Compound  Space group  Method  Result
PdLi2F5  Cmcm, orthorhombic  r2SCAN shifted to the HSE06 gap  calculated energy difference ΔE (absorption onset minus band gap) 0.17 eV; E_onset (direct absorption, α = 10/μm) 3.07 eV; optical absorption coefficient for vertical transitions at a wavelength of 589 nm 0.00 per μm; theoretical maximum power conversion efficiency of a 0.5 μm thick solar cell from direct absorption 4.3 %
SnTiSb  Fddd, orthorhombic  DFT (r2SCAN)  nearest-neighbour Ti–Ti distance 2.81 angstrom; minimum Ti–Sn interatomic distance 2.89 angstrom; minimum Ti–Sb interatomic distance 2.90 angstrom
Y2CeLi3Se6  C2/m, monoclinic  DFT (r2SCAN)  me*[010] 0.62 m_0; electron mass transverse to that direction 0.63 m_0
Ga4Pb4GeS12  P-421c, tetragonal  r2SCAN shifted to the HSE06 gap  real part of the refractive index at 589 nm with the electric field perpendicular to c 2.78; refractive index along the c axis at 589 nm 2.82